Crystal & Symmetry & Case & observed & Theory & Remark & Result \\
\hline
Y3Pt2 & R-3 & - & - & r²SCAN & - & colour CIELAB (L*) 78; colour CIELAB (a*) -2; colour CIELAB (b*) 11; colour CIELAB (C*) 11 \\
ferroelectric LiTaO3 & - & - & longitudinal speed of sound 6.19 km/s, transverse speed of sound 3.514 km/s (trigonal, 298 K, Hill average of single-crystal elastic constants), Debye temperature 452 K (single crystal, diffraction) & vdW-DF3-opt2 & - & longitudinal speed of sound 5.83 km/s; transverse speed of sound 3.48 km/s; Debye temperature 522 K \\
ordered Ga0.75Al0.25N & Pm & (001) facet, outermost layer GaN, subsurface AlN, from the bulk band edges & - & r²SCAN & - & surface ionization energy 5.95 eV \\
Ba2HfF8 & Pnma & - & - & r²SCAN & - & field gradient Vzz (Hf) 11.5 ×10²¹ V/m²; field gradient's asymmetry (Hf) 0.73; quadrupole coupling size (Hf) 937 MHz; highest NQR line (Hf) 189 MHz \\
Cd(0001) [P6_3/mmc] grown on TaN(100) [Fm-3m] & - & - & - & r2SCAN+rVV10 & - & work of separation 1.20 J/m²; shortest distance across 2.58 Å; contact potential 0.98 eV \\
PbSe(110) [Fm-3m] grown on Mg2PN3(100) [Cmc2_1] & - & - & - & r2SCAN+rVV10 & - & work of separation 0.778 J/m²; shortest distance across 2.38 Å; interface dipole 1.11 eV \\
C8H10F3N3O3 & P-1 & - & - & r2SCAN+rVV10 & - & calculated band gap 3.62 eV \\
Li2CdFeF6 & P1 & - & - & r2SCAN+U & - & net moment 0.40 μB/atom \\
Y2Zn3 & Cmcm & - & - & HSE & doubtful: it includes the strain energy of another functional's geometry & energy of formation -0.38 eV/atom \\
NbNiB & C2/m & - & - & r²SCAN & - & permittivity at 633 nm (ε1) 3.8; permittivity at 633 nm (ε2) 21 \\
ScCoNi2Ga4 & R-3m & - & - & r2SCAN + SOC & - & spin magnetisation 0.14 T \\
RbTlCuBr4 & P-1 & - & - & r2SCAN+rVV10 & - & energy above hull 37 meV/atom; cohesive energy 2.89 eV/atom; density 5.11 g/cm³; formation energy with spin-orbit coupling -0.975 eV/atom \\
HfRhCu2 & I4/mmm & - & - & r²SCAN & - & unscreened plasma energy of free electrons 4.91 eV; least unscreened plasma energy over polarisations 4.15 eV; lowest plasmon 14.04 eV; sunlight absorbed by an opaque piece 50 %; daylight through a 10 nm film 19 %; width of hyperbolic range 0.00 eV \\
C3H9BF3P & P2_1/m & - & - & r2SCAN+rVV10 & - & energy above hull 0.0 meV/atom; cohesive energy 4.24 eV/atom; density 1.57 g/cm³ \\
ordered GeTe0.5Se1.5 & C2 & - & - & HSE & - & calculated least direct gap 2.20 eV; calculated band gap with spin-orbit coupling 1.65 eV \\
SnSiO4 & I41/a & - & - & HSE & - & calculated smallest direct gap 4.020 eV \\
Zr4Cu & I4/mmm & - & - & GGA-PBEsol & - & lowest optical phonon at the zone centre (negative if imaginary) 81.92 cm⁻¹; resistivity from phonons at 300 K (in the basal plane) 41.81 μΩ cm; resistivity from phonons at 300 K (along c) 71.22 μΩ cm; electron-phonon coupling constant λ 0.495; electrons' mean free path at 300 K 3.776 nm \\
Cu3PdBr8 & C2/m & - & - & r2SCAN+rVV10 & - & electron density of states mass 12 m_e; effective density of conduction states at 300 K 1.1e+21 per cm³; distance to the next conduction band of its spin 0.13 eV; hole mass 3.1 m_e; hole density of states mass 3.2 m_e; effective density of valence states at 300 K 1.4e+20 per cm³ \\
TlNdTe2 & R-3m & - & - & r2SCAN+rVV10 & - & energy of formation -1.25 eV/atom \\
amorphous Si92Mg8 oxide & - & - & - & r²SCAN & a learned potential made the glass & static dielectric constant 4.270 \\
CoPd3Cu2 & P4/mmm & (100) facet, outermost layer a half layer of Pd, subsurface CoCu2 & - & r²SCAN & - & moment within spheres of topmost atoms (Co) 2.26 μB \\
α-BeO & - & substitutional B impurity at the Be site neighboring an O monovacancy & - & HSE & B_Be–v_O(-3) can rearrange into a lower defect; B_Be–v_O can rearrange into a lower defect & binding energy (positive if they attract) (B_Be(-3) + v_O(0) → B_Be–v_O(-3)) 2.28 eV \\
LaYMn4Si4 & P4/mmm & - & - & r²SCAN & - & largest atomic moment 3.39 μB; magnetisation 0.00 T; size of the spin polarisation at Fermi level 0.00 %; lead of parallel spins over the best other order -106 meV per magnetic atom \\
Zn4B6O12Te & I-43m & - & - & r²SCAN & - & highest polar longitudinal frequency 1118 cm-1 \\
LaMgCo2Ge2 & P4mm & - & - & r2SCAN + SOC & - & orbital moments (spins along c, Co) 0.032 μB; orbital moments (spins along a, Co) 0.041 μB \\
ZrZnPbAl & Pmmm & - & - & LDA (VWN) & - & density of states within about 0.2 eV of the Fermi level 0.476 states/eV per atom \\
Ag5Au2In & Pbam & - & - & r²SCAN & - & energy of formation -0.09 eV/atom \\
Na2YNpSe4 & P2/m & - & - & r2SCAN+rVV10 & - & mean electron mass 0.48 m_e \\
SrRhIr & Imma & - & - & r²SCAN & - & absorption of a small sphere in water (400 to 700 nm) 17 μm²/μm³; absorption of a small sphere in water (700 to 1350 nm) 2.9 μm²/μm³ \\
CuMn3Cr8Se16 & R3m & - & - & r²SCAN & - & states at the Fermi level 0.17 per eV per atom \\
Ag3AsO4 & P-43n & +3% biaxial strain in the (001) plane, other dimensions held & - & GGA-PBEsol & - & lowest optical phonon at the zone centre (negative if imaginary) -51.15 cm⁻¹ \\
Ba2LuO4 & I4/mmm & - & - & r²SCAN & - & states at the Fermi level per eV per atom of its element (Ba 5d) 0.055; states at the Fermi level per eV per atom of its element (Lu 5d) 0.027; states at the Fermi level per eV per atom of its element (Lu 4f) 0.53; states at the Fermi level per eV per atom of its element (O 2p) 0.85 \\